Calculated properties

## Pd2TeSeO6 [Cm]
rVV10 results
electron effective mass: 1.02 m_e

## orthorhombic yttrium pentaphosphate
r2SCAN results
electron effective mass: 0.57 m_e